formula; space group; method; result
Mg3LaSc2; P4/mmm, tetragonal; mBEEF; "cell volume 152.8 Å³; number of formula units Z 1; volume per atom 25.47 Å³"
Al3GaNPAs2; Cm, monoclinic; PET-OMAD-S+D3(BJ) (machine-learned potential); cell volume (16 atoms) 287.4 Å³
TaRhIrCo; Pmmm, orthorhombic; PET-OMat-S (machine-learned potential); "cell volume 56.20 Å³; number of formula units Z 1"
TiGaAl; I4_1/amd, tetragonal; r2SCAN+SOC; cell volume (Z = 8) 373.8 Å³
Lu2Pt2Sn; P42/mnm; PBE; cell volume (20 atoms) 426.0 Å³
TaWRh4Ni2; Amm2, orthorhombic; PET-OMat-S (machine-learned potential); "cell volume 221.1 Å³; number of formula units Z 2"
BaMgAs; I4/mmm; SevenNet-l3i5 (machine-learned potential); "cell volume 400.8 Å³; number of formula units Z 4"
Ca2MnAl3; C2; r2SCAN; cell volume (36 atoms) 766.1 Å³